r²SCAN+rVV10 predicts that gallium monoiodide in Cmcm, No. 63 has a magnetic moment per formula unit of 0.00 μB.
r²SCAN+rVV10 predicts that Bi2Sn2S5 in P-3m1 has a magnetic moment per formula unit of 0.00 μB.